DFT results

formula	symmetry	system	method	remark	result	measured
Pd2PtCu9	P4/mmm	-	r2SCAN	-	energy above the ground-state hull 2 meV atom⁻¹; E_coh 4.20 eV atom⁻¹; electronic density of states at the Fermi level N(EF) 0.38 per eV per atom; bare linear specific-heat coefficient γb 10.8 mJ/(mol K²); crystal density 10.91 g/cc; formation energy with SOC -0.115 eV atom⁻¹	-
Ti4TaAl3	P4/mmm	-	r2SCAN	-	energy above the ground-state hull 34 meV atom⁻¹; E_coh 5.02 eV atom⁻¹; electronic density of states at the Fermi level N(EF) 0.67 per eV per atom; bare linear specific-heat coefficient γb 12.56 mJ/(mol K²); crystal density 5.73 g/cc; formation energy with SOC -0.337 eV atom⁻¹	-
Ba6Ga2Bi	Immm	-	r2SCAN	-	energy above the ground-state hull 45 meV atom⁻¹; E_coh 2.76 eV atom⁻¹; electronic density of states at the Fermi level N(EF) 0.39 per eV per atom; bare linear specific-heat coefficient γb 8.19 mJ/(mol K²); crystal density 4.88 g/cc; formation energy with SOC -0.512 eV atom⁻¹	-
Ni2IrZn	Cmmm	-	r2SCAN	-	energy above the ground-state hull 9 meV atom⁻¹; E_coh 4.60 eV atom⁻¹; electronic density of states at the Fermi level N(EF) 0.77 per eV per atom; bare linear specific-heat coefficient γb 7.28 mJ/(mol K²); crystal density 12.89 g/cc; formation energy with SOC -0.139 eV atom⁻¹	-
stoichiometric AuSn	-	-	r2SCAN	-	reaction volume change ΔV/V0 (elements → compound) 2.07 %; heat of formation -37.2 kJ/mol; E_hull (compound itself excluded from the hull) -12.4 kJ/mol	-
HfTa2Nb2	P-1, No. 2	-	PBEsol+DMFT	-	electronic heat capacity coefficient 20.455 mJ/(mol K²)	-
GaHf3N2	P63/mmc	-	r2SCAN	-	vibrational entropy at 50 K 14.4 J/(mol K); vibrational entropy at 100 K 52.2 J/(mol K); vibrational entropy at 200 K 115.8 J/(mol K); vibrational entropy at 298 K 163.2 J/(mol K); vibrational entropy at 600 K 258.0 J/(mol K); vibrational entropy at 1000 K 332.4 J/(mol K)	-
Ru2SiGe3	P3m1, No. 156	on the lattice of Sn2SiGe3	PBEsol+DMFT	doubtful: a control may not isolate what it is meant to, or may not be quite as described	electronic heat capacity coefficient 8.574 mJ/(mol K²)	-
Ta6S	P-1, No. 2	-	r2SCAN	-	vibrational entropy at 50 K 26.6 J/(mol K); vibrational entropy at 100 K 87.5 J/(mol K); vibrational entropy at 200 K 182.7 J/(mol K); vibrational entropy at 298 K 246.4 J/(mol K); vibrational entropy at 600 K 364.7 J/(mol K); vibrational entropy at 1000 K 452.9 J/(mol K)	-
YCoAl11	C2/m, No. 12	-	r2SCAN	-	energy above the ground-state hull 74 meV atom⁻¹; E_coh 3.91 eV atom⁻¹; electronic density of states at the Fermi level N(EF) 0.42 per eV per atom; bare linear specific-heat coefficient γb 13.0 mJ/(mol K²); crystal density 3.49 g/cc	-
La4Al3FeC4N4	I-42m, No. 121	-	PBEsol+DMFT	-	electronic heat capacity coefficient 33.17 mJ/(mol K²)	-
V2CAs2	C2/m	-	PBEsol+DMFT	-	electronic heat capacity coefficient 9.135 mJ/(mol K²)	-
Y2CoRhC	P4/mmm	-	r2SCAN	-	energy above the ground-state hull 97 meV atom⁻¹; E_coh 5.68 eV atom⁻¹; electronic density of states at the Fermi level N(EF) 0.39 per eV per atom; bare linear specific-heat coefficient γb 4.60 mJ/(mol K²); crystal density 6.71 g/cc	-
TaPd2	Immm, No. 71	-	r²SCAN, quasi-harmonic to first order, at constant pressure, with the electrons' part, if any	-	constant-pressure heat capacity Cp at 300 K computed with the r2SCAN functional 74.7 J/(mol K)	-
HfMo2Be9	R-3m, No. 166	-	r2SCAN	-	energy above the ground-state hull 0.0 meV atom⁻¹; E_coh 4.63 eV atom⁻¹; electronic density of states at the Fermi level N(EF) 0.09 per eV per atom; bare linear specific-heat coefficient γb 2.6 mJ/(mol K²); crystal density 6.15 g/cc; formation energy with SOC -0.308 eV atom⁻¹	-
TaCN3	P6_3/m, No. 176	-	PET-MAD, harmonic, at constant volume, on a structure that the potential relaxed and DFT didn't	-	lattice specific heat Cv at 298 K (harmonic phonons, ML potential) 71.5 J/(mol K)	-
Hf2TiNi3	Pmmn, No. 59	-	r2SCAN	-	energy above the ground-state hull 15 meV atom⁻¹; E_coh 5.68 eV atom⁻¹; electronic density of states at the Fermi level N(EF) 0.63 per eV per atom; bare linear specific-heat coefficient γb 8.88 mJ/(mol K²); crystal density 10.61 g/cc; formation energy with SOC -0.456 eV atom⁻¹	-
Mn2CuAl	P4mm, No. 99	-	r2SCAN	-	energy above the ground-state hull 67 meV atom⁻¹; E_coh 3.64 eV atom⁻¹; electronic density of states at the Fermi level N(EF) 0.41 per eV per atom; bare linear specific-heat coefficient γb 3.84 mJ/(mol K²); crystal density 6.18 g/cc	-
MnSe2I12	C2/m, No. 12	-	r²SCAN+U+rVV10	-	energy above the ground-state hull 100 meV atom⁻¹; electronic density of states at the Fermi level N(EF) 0.32 per eV per atom; bare linear specific-heat coefficient γb 11.2 mJ/(mol K²); crystal density 4.13 g/cc; formation energy with SOC -0.075 eV atom⁻¹	-
wurtzite CdSe	P6_3mc, No. 186	-	r2SCAN	-	linear CTE α_avg (300 K) 3.824 10⁻⁶/K; mean Gruneisen parameter ⟨γ⟩ (300 K) 0.428; Cp at 300 K 48.24 J/(mol K); entropy S at T = 298.15 K 86.66 J/(mol K)	linear thermal expansion coefficient 3.8 10⁻⁶/K (300 K), heat capacity 49.8 J/(mol K) (300 K), standard entropy 83.3 J/(mol K) (hexagonal, 298 K)
AgAlGe2O6	C2/c, No. 15	-	r2SCAN	-	Cv (T = 50 K) 41 J/(mol K); Cv (T = 100 K) 86 J/(mol K); Cv (T = 200 K) 146 J/(mol K); Cv (T = 298 K) 180 J/(mol K); Cv (T = 600 K) 225 J/(mol K); Cv (T = 1000 K) 239 J/(mol K)	-
YSF	Pnma	-	r2SCAN	-	vibrational entropy at 50 K 6.3 J/(mol K); vibrational entropy at 100 K 23.4 J/(mol K); vibrational entropy at 200 K 57.3 J/(mol K); vibrational entropy at 298 K 82.5 J/(mol K); vibrational entropy at 600 K 131.7 J/(mol K); vibrational entropy at 1000 K 169.2 J/(mol K)	-
Ca2Ni3CuGe4	P-4m2	-	r2SCAN	-	energy above the ground-state hull 29 meV atom⁻¹; E_coh 4.25 eV atom⁻¹; electronic density of states at the Fermi level N(EF) 0.47 per eV per atom; bare linear specific-heat coefficient γb 11.0 mJ/(mol K²); crystal density 6.20 g/cc	-
Cr2Te2ICl	Pmm2, No. 25	-	r²SCAN+rVV10	-	energy above the ground-state hull 37 meV atom⁻¹; E_coh 3.26 eV atom⁻¹; electronic density of states at the Fermi level N(EF) 0.18 per eV per atom; bare linear specific-heat coefficient γb 2.52 mJ/(mol K²); crystal density 5.29 g/cc; formation energy with SOC -0.709 eV atom⁻¹	-